Calculated properties

## Mn₂RhPt (space group P4/mmm)
r2SCAN meta-GGA results
interband ε2 (0.5 eV): 37
interband ε2 (0.75 eV): 29
interband ε2 (1 eV): 24
interband ε2 (1.25 eV): 24
interband ε2 (1.5 eV): 25
interband ε2 (2 eV): 41